Compound  Space group  Theory  Energy above hull [meV/atom]  States at Fermi level [per eV per atom]  Unenhanced Sommerfeld coefficient [mJ/(mol K²)]  Density [g/cm³]  Net moment without 4f moments [μB per formula unit]
Ho₅CoSb₂  Pnma, no. 62  r2SCAN+rVV10  0.0  0.55  10.24  9.24  0.20